According to DFT (r2SCAN), Ba2 C1 F2 O3 (Pbcn) (calculated at 300 K) has a lattice contribution to the thermal conductivity of 1.3 W m-1 K-1, an isotopically pure κph of 1.3 W m-1 K-1, a lattice thermal conductivity at a crystallite size of 100 nm of 1.1 W m-1 K-1 and a CV/V of 1.97 MJ/(m³ K). At the DFT (r2SCAN) level, Ba1 O7 Si2 Zn2 (Cmcm) (calculated at 300 K) shows a lattice thermal conductivity κL in the a direction of 3.3 W m-1 K-1, a lattice thermal conductivity along the b axis of 2.0 W m-1 K-1 and a κ_lat (c axis) of 2.9 W m-1 K-1. According to r2SCAN+rVV10, La2GeI2 (P-3m1) (at 300 K) has a lattice thermal conductivity κL in the a direction of 4.7 W m-1 K-1, a lattice thermal conductivity along the b axis of 4.7 W m-1 K-1 and a κ_lat (c axis) of 0.76 W m-1 K-1. At the r2SCAN+U level, B1 Fe3 O6 (Pnma) (calculated at 600 K) shows a lattice contribution to the thermal conductivity of 3.6 W m-1 K-1, an isotopically pure κph of 3.6 W m-1 K-1, a lattice thermal conductivity at a crystallite size of 100 nm of 3.0 W m-1 K-1, a phononic thermal diffusivity of 0.94 mm²/s, a CV/V of 3.84 MJ/(m³ K) and a heat-capacity-weighted phonon–phonon linewidth in per cent of frequency of 3.8. According to DFT (r2SCAN), sanmartinite (ZnWO4) (calculated at 600 K) has a lattice thermal conductivity κL in the a direction of 2.5 W m-1 K-1, a lattice thermal conductivity along the b axis of 1.6 W m-1 K-1 and a κ_lat (c axis) of 3.4 W m-1 K-1. At the DFT (r2SCAN) level, Na1 O3 Rb1 Ti1 (C2/c) (calculated at 600 K) shows a lattice contribution to the thermal conductivity of 2.3 W m-1 K-1, an isotopically pure κph of 2.3 W m-1 K-1, a lattice thermal conductivity at a crystallite size of 100 nm of 2.2 W m-1 K-1, a phononic thermal diffusivity of 0.90 mm²/s, a CV/V of 2.61 MJ/(m³ K) and a heat-capacity-weighted phonon–phonon linewidth in per cent of frequency of 6.2. According to r2SCAN+rVV10, MgGa2S4 (R-3m) (at 600 K) has a lattice contribution to the thermal conductivity of 7.2 W m-1 K-1, an isotopically pure κph of 7.3 W m-1 K-1, a lattice thermal conductivity at a crystallite size of 100 nm of 5.1 W m-1 K-1, a phononic thermal diffusivity of 3.7 mm²/s, a CV/V of 1.94 MJ/(m³ K) and a heat-capacity-weighted phonon–phonon linewidth in per cent of frequency of 2.5. According to r2SCAN+rVV10, BiGaTe (Pm) (at 300 K) has a lattice thermal conductivity κL in the a direction of 2.0 W m-1 K-1, a lattice thermal conductivity along the b axis of 5.2 W m-1 K-1 and a κ_lat (c axis) of 0.90 W m-1 K-1.